DFT results

compound & space group & method & result \\
\hline
SrAg2SnF8 & P2/m & r2SCAN & lattice vibrational free energy at 50 K 41 meV atom⁻¹; lattice vibrational free energy at 100 K 37 meV atom⁻¹; lattice vibrational free energy at 200 K 19 meV atom⁻¹; lattice vibrational free energy at 298 K -8 meV atom⁻¹; lattice vibrational free energy at 600 K -134 meV atom⁻¹; lattice vibrational free energy at 1000 K -358 meV atom⁻¹ \\
trigonal Ta$_{3}$SeI$_{4}$Br$_{3}$ & No. 156 & HSE06 & calculated band-gap energy 1.49 eV \\